Simulation summary

LAK predicts that Ba2HgS5 (Pnma, #62) has a cell volume (32 atoms) of 931.2 Å³.

r²SCAN gives YNbO4 (I41/amd, #141) a volume of the conventional unit cell of 349.7 Å³ and a number of formula units Z of 4.

PBE0 gives ZrI3 (Pmmn, #59) a conventional cell volume of 745.6 Å³ and a number of atoms in the cell of 16.

r²SCAN gives LiPd6Pb (P63/mmc, #194) a unit cell volume of 252.6 Å³, a number of formula units Z of 2 and a volume per atom of 15.79 Å³.

PBE predicts that L12 PtAu3 (Pm-3m, #221) has a unit cell volume of 70.32 Å³, a number of formula units Z of 1 and a volume per atom of 17.58 Å³.

r²SCAN+U predicts that FeTi2NbO8 (Amm2, #38) has a unit cell volume (24 atoms) of 259.4 Å³ and a volume per atom of 10.81 Å³.

r²SCAN predicts that Pb4CaO5 (I4/m, #87) has a volume of the conventional unit cell (Z = 2) of 370.6 Å³.

r²SCAN gives CaPdCuP2 (I-4m2, #119) a cell volume (10 atoms) of 160.5 Å³.

rev-vdW-DF2 gives GaB3N3P (Imm2) a volume of the unit cell (Z = 2) of 242.6 Å³.

PBEsol gives Al6PN5 (Cm, #8) a volume of the unit cell of 283.1 Å³ and a number of formula units Z of 2.

optB88-vdW predicts that α-SnO (P4/nmm, #129) has a unit cell volume of 76.50 Å³ and a number of formula units Z of 2.

PBEsol predicts that AgPd5InSb (I4mm, #107) has a cell volume (16 atoms) of 260.5 Å³ and a volume per atom of 16.28 Å³.

PBE gives LiSr2ReO6 (I4/m) a cell volume V of 251.6 Å³, a number of atoms in the cell of 20 and a volume per atom of 12.58 Å³.

PBEsol predicts that La2Cr2O3S2 (I4/mmm, #139) (remark: not the ground state; doubtful: the cells may be in different spin or electronic states, so their differences needn't come from the stated change) has a unit cell volume of 266.2 Å³ and a number of atoms in the cell of 18.

MACE-MPA-0 (machine-learned potential) gives MnIrZn4 (Immm, #71) (remark: not the ground state) a volume of the unit cell of 167.8 Å³ and a number of atoms in the cell of 12.

PBEsol predicts that NaCuO (P4/mmm, #123) has a conventional cell volume (Z = 1) of 42.02 Å³.

PBEsol gives SrCaO2 (R-3m, #166) a volume of the conventional unit cell (hexagonal axes) of 182.8 Å³ and a number of atoms in the cell of 12.

r²SCAN predicts that CuBeP (F-43m) has a unit cell volume of 151.2 Å³ and a number of atoms in the cell of 12.

LDA predicts that AgAl3 (P4/mmm) has a cell volume V (Z = 1) of 63.06 Å³ and a volume per atom of 15.76 Å³.

PET-OMat (a learned potential that was trained on PBE), at its own relaxed structure and not DFT's predicts that hexagonal P4O10 has a unit cell volume (hexagonal axes, 84 atoms) of 1375 Å³.

PET-MAD-S 1.6 (machine-learned potential) predicts that V5Cu (Cmmm, #65) has a cell volume V (Z = 2) of 155.2 Å³.

r²SCAN predicts that Rh3Te8 (R-3, #148) has a unit cell volume (hexagonal axes) of 826.0 Å³ and a number of formula units Z of 3.

r²SCAN+U+rVV10 predicts that MnBrF (Pmn21, #31) has a unit cell volume (6 atoms) of 109.6 Å³ and a volume per atom of 18.26 Å³.

SevenNet-l3i5 (machine-learned potential) gives NbMoCo5Al (Amm2, #38) a unit cell volume (16 atoms) of 197.1 Å³.

MACE-MPA-0 (machine-learned potential) predicts that TiBiO3 (R-3c, #167) has a cell volume V (hexagonal axes) of 375.9 Å³ and a number of atoms in the cell of 30.

r²SCAN+U predicts that Li2FeF4 (Cmmm, #65) has a volume of the conventional unit cell (Z = 2) of 134.8 Å³ and a volume per atom of 9.630 Å³.

MACE-MPA-0 (machine-learned potential) gives CoFe (R-3m, #166) a volume of the unit cell (hexagonal axes, Z = 3) of 69.48 Å³.

PBE+U predicts that ScNb2Ni2O9 (Cmc21) has a unit cell volume of 709.5 Å³, a number of formula units Z of 4 and a volume per atom of 12.67 Å³.

r²SCAN gives LaAl3N4 (I-42m, #121) a volume of the unit cell of 200.5 Å³, a number of atoms in the cell of 16 and a volume per atom of 12.53 Å³.

r²SCAN predicts that Dy2CuGa (P4/mmm) (remark: not the ground state) has a volume of the unit cell of 87.26 Å³ and a number of atoms in the cell of 4.

PBEsol predicts that ZnPbBi2 (I-42d, #122) has a volume of the unit cell (16 atoms) of 566.6 Å³ and a volume per atom of 35.41 Å³.

PET-MAD-S 1.6 (machine-learned potential) gives In3Al2N4As (R3m) a unit cell volume (hexagonal axes) of 467.0 Å³ and a number of formula units Z of 3.